{"formula": "monoclinic beryllium zinc cadmium telluride Be2ZnCdTe4", "sg": "Pm, monoclinic", "xc": "r2SCAN meta-GGA", "volume of the conventional unit cell [Å³]": 215.0, "number of formula units Z": 1}
{"formula": "tetragonal zirconium oxide ZrO2", "sg": "P4/nmm, tetragonal", "xc": "r2SCAN meta-GGA", "conventional cell volume (Z = 2) [Å³]": 62.82, "volume per atom [Å³]": 10.47}
{"formula": "tetragonal VMoPt intermetallic", "sg": "P4/mmm, tetragonal", "xc": "r2SCAN meta-GGA", "unit cell volume [Å³]": 89.88, "number of formula units Z": 2, "volume per atom [Å³]": 14.98}
{"formula": "tetragonal calcium magnesium tungsten selenide CaMgW2Se8", "sg": "I-4, tetragonal", "xc": "DFT (PBEsol)", "cell volume V (24 atoms) [Å³]": 624.7}
{"formula": "orthorhombic ordered MgSe0.125Te0.875", "sg": "Pmm2, orthorhombic", "xc": "DFT (PBEsol)", "cell volume [Å³]": 518.1, "number of atoms in the cell": 16}
{"formula": "Ag2GaAl3", "sg": "P21/m", "xc": "r2SCAN meta-GGA", "unit cell volume [Å³]": 216.5, "number of atoms in the cell": 12}
{"formula": "CuPt-ordered GaP0.5As0.5", "sg": "R3m, rhombohedral", "xc": "DFT (PBEsol)", "unit cell volume (hexagonal axes) [Å³]": 256.2, "number of atoms in the cell": 12}
{"formula": "CsTaO3", "sg": "Pm-3m", "xc": "r2SCAN+rVV10", "unit cell volume (5 atoms) [Å³]": 68.85, "volume per atom [Å³]": 13.77}
{"formula": "cubic silver vanadium fluoride AgVF6", "sg": "Ia-3, cubic", "xc": "r2SCAN meta-GGA", "volume of the conventional unit cell (64 atoms) [Å³]": 830.7}
{"formula": "beta-PtO2", "sg": "Pnnm", "xc": "r2SCAN meta-GGA", "unit cell volume [Å³]": 64.32, "number of formula units Z": 2}
{"formula": "trigonal niobium tungsten carbide NbWC", "sg": "P3m1, trigonal", "xc": "DFT (PBE)", "unit cell volume [Å³]": 40.00, "number of formula units Z": 1, "volume per atom [Å³]": 13.33}
{"formula": "tetragonal ZrPt2Ni intermetallic", "sg": "I4/mmm, tetragonal", "xc": "HISS", "unit cell volume [Å³]": 120.8, "number of atoms in the cell": 8}
{"formula": "NiAl12", "sg": "Im-3", "xc": "DFT (PBEsol)", "volume of the conventional unit cell [Å³]": 414.7, "number of atoms in the cell": 26}
{"formula": "palmierite-type Ba3Nb2O8", "xc": "r2SCAN+rVV10", "unit cell volume (hexagonal axes, Z = 3) [Å³]": 667.9}
{"formula": "cubic cesium sodium iron fluoride Cs2NaFeF6", "sg": "Fm-3m, cubic", "xc": "r2SCAN meta-GGA", "unit cell volume [Å³]": 662.3, "number of formula units Z": 4}
{"formula": "orthorhombic CuGeO3", "sg": "Pbcm, orthorhombic", "xc": "r2SCAN+U", "volume of the conventional unit cell [Å³]": 240.8, "number of formula units Z": 4, "volume per atom [Å³]": 12.04}
{"formula": "tetragonal CsK2TeH", "sg": "P4/mmm, tetragonal", "xc": "PET-MAD-S 1.6 (machine-learned potential)", "volume of the conventional unit cell (Z = 1) [Å³]": 171.3, "volume per atom [Å³]": 34.27}
{"formula": "CdZnS2", "sg": "P-6m2", "xc": "vdW-DF-cx", "conventional cell volume (8 atoms) [Å³]": 203.0}
{"formula": "LaRuOsSi2", "sg": "P4/nmm", "xc": "r2SCAN meta-GGA", "unit cell volume (10 atoms) [Å³]": 176.8}
{"formula": "monoclinic Pd2Au3Sn2 intermetallic", "sg": "C2/m, monoclinic", "xc": "PET-OMat-S (machine-learned potential)", "cell volume V [Å³]": 261.4, "number of atoms in the cell": 14}
{"formula": "cubic magnesium tantalum oxide MgTaO3", "sg": "Pm-3m, cubic", "xc": "DFT (PBEsol)", "unit cell volume (5 atoms) [Å³]": 62.43}
{"formula": "trigonal ordered CdSe0.5Te0.5", "sg": "P3m1, trigonal", "xc": "SevenNet-0 (machine-learned potential)", "cell volume V [Å³]": 132.5, "number of atoms in the cell": 4}
{"formula": "monoclinic yttrium scandium nitride YScN2", "sg": "C2, monoclinic", "xc": "DFT (PBEsol)", "unit cell volume (24 atoms) [Å³]": 306.5, "volume per atom [Å³]": 12.77}
{"formula": "2H-CuGaO2", "sg": "P63/mmc", "xc": "DFT (PBEsol)", "cell volume (Z = 2) [Å³]": 88.47}
{"formula": "monoclinic hafnium zirconium titanium nitride Hf4ZrTiN4", "sg": "P2/m, monoclinic", "xc": "SevenNet-0 (machine-learned potential)", "cell volume V [Å³]": 136.1, "number of formula units Z": 1}
{"formula": "tetragonal SnIn2SiO6", "sg": "I4/m, tetragonal", "xc": "MACE-MPA-0 (machine-learned potential)", "cell volume [Å³]": 231.1, "number of formula units Z": 2}
{"formula": "HfNF", "sg": "Pmn21", "xc": "DFT (PBE)", "unit-cell volume (6 atoms) [Å³]": 84.00}
{"formula": "rhombohedral lutetium silver selenide LuAgSe2", "sg": "R-3m, rhombohedral", "xc": "r2SCAN meta-GGA", "cell volume V (hexagonal axes) [Å³]": 1183, "number of atoms in the cell": 48}
{"formula": "tetragonal gallium titanium nitride GaTi8N4", "sg": "I4/m, tetragonal", "xc": "r2SCAN meta-GGA", "conventional cell volume (26 atoms) [Å³]": 324.7, "volume per atom [Å³]": 12.49}
{"formula": "orthorhombic MgNiFeSnSe4", "sg": "Cmcm, orthorhombic", "xc": "r2SCAN+rVV10", "conventional cell volume [Å³]": 3456, "number of atoms in the cell": 160}
{"formula": "tetragonal TmAu2 intermetallic", "sg": "I4/mmm, tetragonal", "xc": "r2SCAN meta-GGA", "cell volume V (Z = 2) [Å³]": 120.1}
{"formula": "monoclinic sodium zirconium telluride NaZr2Te4", "sg": "P2/m, monoclinic", "xc": "r2SCAN meta-GGA", "volume of the unit cell [Å³]": 221.7, "number of atoms in the cell": 7}